{"compound": "trigonal SrRuTeO6", "space_group": "P-31m", "method": "HSE06 hybrid DFT", "remark": "doubtful: it includes the strain energy of another functional's geometry", "E − E(P312 ordering) [meV/atom]": 300.4}